Computed values

Within r²SCAN+rVV10, Cs2LiAsBr6 (space group Fm-3m) is found to have a Br NQR frequency ν_NQR (highest line) of 122 MHz.